DFT results

NiMnS₂ [Pmma] | r²SCAN+rVV10 | net spin moment 0.0 μB/atom
TiW₆O₂N₁₀ [C2/m] | HSE06 | net spin moment 0.0 μB/atom
Y₁₂Fe₅C₁₅ [P6̄2m] | r2SCAN | net spin moment 0.0 μB/atom
Ba₃Si₂Te₂ [P2/c] | r²SCAN+rVV10 | net spin moment 0.0 μB/atom
TiSe [P6̄m2] | r²SCAN+D4 | net spin moment 0.0 μB/atom